Simulation summary

| compound | symmetry | theory | volume [Å³/atom] |
|---|---|---|---|
| IrPtSnSiSb | P2<sub>1</sub>, No. 4 | r2SCAN+rVV10 | 19 |